formula, symmetry, theory, result
La6Au3N2, "I4/mmm, tetragonal", r²SCAN, volume of the conventional unit cell (Z = 2) 595.3 Å³
Ni, "Fm-3m, cubic", SevenNet-l3i5 (machine-learned potential), cell volume 43.33 Å³; number of atoms in the cell 4
AgRh3Pt5, "Fmm2, orthorhombic", GGA-PBEsol, unit-cell volume (36 atoms) 528.1 Å³
Bi3GaTa11NbO36, "P1, triclinic", r2SCANh, unit-cell volume (Z = 1) 642.2 Å³
Eu2IBrF2, "P4mm, tetragonal", BEEF-vdW, unit-cell volume 162.6 Å³; number of atoms in the cell 6
FeB-type TiSi, -, MACE-MPA-0 (machine-learned potential), cell volume V (8 atoms) 117.8 Å³
ZrV5Ga2N2, "Amm2, orthorhombic", r²SCAN, cell volume V (20 atoms) 251.6 Å³
Sr2TiNbO6, P4/mmm, PET-MAD-S 1.6 (machine-learned potential), unit-cell volume (10 atoms) 125.9 Å³; volume per atom 12.59 Å³
Nb4V2C3, "P31m, trigonal", r2SCAN+rVV10, unit cell volume 116.9 Å³; number of formula units Z 1
LaMn2AsF4, P3m1, r2SCAN+U, conventional cell volume (8 atoms) 141.3 Å³; volume per atom 17.66 Å³
Gd2Ni2O5, "P4/mmm, tetragonal", HSE06, volume of the unit cell 104.0 Å³; number of formula units Z 1
Mn3RuGaSb5, "P3m1, trigonal", r2SCAN+rVV10, cell volume 1770 Å³; number of formula units Z 8; volume per atom 22.12 Å³